* NdSb(100) [Fm-3m]/InAs(110) [F-43m]: r2SCAN+rVV10 smallest cross-interface atomic separation 2.84 Å, interface dipole potential -0.33 eV